Simulation summary

* MgCd2Zn4Te7 (R3m), at 4 GPa: DFT-PBEsol mh* (harmonic average over directions) 0.264 m0